Calculations on Cd2AlAsS2 (R3m) with r²SCAN+rVV10 yield a density of 4.38 g/cm³, an energy above competing phases of 216 meV/atom, a cohesive energy of 3.13 eV/atom and a states at Fermi level of 0.14 per eV per atom.
With r²SCAN with spin–orbit coupling, we obtain for Zr₂Co₂Pt (P4/mbm, No. 127) a magnetic anisotropy constant of -1.18 MJ/m³, a magnetic anisotropy energy of -0.29 meV per magnetic atom and a spin magnetisation of 0.22 T.
With DFT (r2SCAN), we obtain for Ag₂FeGeS₄ (I4̄, No. 82) (remark: without LO-TO splitting) a highest zone-center phonon frequency of 367 cm⁻¹.
Calculations on Dy₂CoGa₈ (P4/mmm, No. 123) with DFT (r2SCAN) yield a shear modulus of 53.8 GPa, a Young's modulus of 134 GPa, a Poisson ratio of 0.24, a density of 8.09 g/cm³, a hydrostatic bulk modulus of 87.2 GPa and a universal anisotropy index of 0.06.
With hybrid DFT (HSE06), we obtain for ZnNiCoO(PO₄)₂ (Pnma, No. 62) a theoretical band gap of 1.54 eV.
Calculations on AsTeSe₂ (P1, No. 1) with DFT (r2SCAN) yield a shear modulus of 3 GPa and a Young's modulus of 8 GPa.
With hybrid DFT (HSE06), we obtain for pyrochlore samarium dititanate (remark: 4f levels left out) a theoretical least direct gap of 4.53 eV. In the lab, it shows a band gap of 3.5 eV.
Calculations on Cu4Zn3Al (I4/mmm) with DFT (PBEsol) yield a lowest optical phonon at the zone centre (negative if imaginary) of 75.13 cm⁻¹.
Calculations on YZnGa₅ (P4/mmm, No. 123) with DFT (r2SCAN) yield a formation energy of -0.25 eV per atom.
Calculations on Cu3TiTe4 (P-43m) with DFT (PBEsol) yield a formation energy of -0.29 eV per atom.
With DFT (r2SCAN), we obtain for monoclinic bismuth scandate (at 600 K) a frequency below which heat is carried in 100 nm grains (50%) of 62 cm-1 and a frequency below which heat is carried in 100 nm grains (90%) of 303 cm-1.
With hybrid DFT (HSE06), we obtain for NiAgAu2In2 (P3m1) a formation energy of -0.11 eV per atom.
Calculations on YRhZn (Pnma, No. 62) with DFT (r2SCAN) yield an elastic constant (C44) of 49.6 GPa, an elastic constant (C55) of 31.4 GPa and an elastic constant (C66) of 26.8 GPa.
Calculations on BaSrAs₆ (Cm, No. 8) with r²SCAN with spin–orbit coupling (remark: The undoped crystal's own electrons and holes change the coefficient by 10 μV/K or more up to 10²⁰ per cm³ at 300 K, up to 10²⁰ at 600 K and up to 10²⁰ at 900 K, and the second set's often at heavier doping and lower temperature too. Those values, of which some even have their sign reversed, hang on the overlap, and on giving electrons and holes the same relaxation time. r2SCAN can close a real gap. HSE06 gives these bands a gap of 0.03 eV) yield a undoped Seebeck coefficient with scattering by density of states (300 K) of 12 μV/K, a undoped Seebeck coefficient with scattering by density of states (600 K) of 15 μV/K and a undoped Seebeck coefficient with scattering by density of states (900 K) of 22 μV/K.
With hybrid DFT (HSE06), we obtain for Cs2Ni2PuS4 (C2/m) a theoretical band gap of 0.00 eV.
With sX-LDA, we obtain for ScZrRuIr (F-43m) (remark: doubtful) a mean Fermi velocity of 5.138 10⁵ m/s.